Crystal & Symmetry & Functional & Result \\
\hline
kesterite-type Cu$_{2}$ZnSnS$_{4}$ & - & B3LYP & cell volume V 339.7 Å³; number of formula units Z 2; volume per atom 21.23 Å³ \\
Sb$_{2}$Se$_{3}$ & Pnma & PBEsol+D3 & cell volume V 523.4 Å³; number of formula units Z 4; volume per atom 26.17 Å³ \\
orthorhombic ZnCo7B4 & Pmm2, orthorhombic & DFT-r2SCAN & cell volume V 108.1 Å³; number of formula units Z 1 \\
Ta2W2Ir & I4/mmm & optB88-vdW & cell volume V (Z = 2) 166.7 Å³ \\
Mg$_{2}$Pd$_{3}$Pb & C2/m & PET-OMAD-S (machine-learned potential) & cell volume V (12 atoms) 201.6 Å³ \\
CuIn2F8 & C2/m & DFT-r2SCAN & cell volume V (Z = 2) 277.4 Å³ \\
CdZnO$_{2}$ & P3m1 & DFT-r2SCAN & cell volume V 56.24 Å³; number of formula units Z 1 \\
Ni$_{4}$SiGe$_{3}$ & Pm & DFT-PBE & cell volume V (8 atoms) 106.8 Å³ \\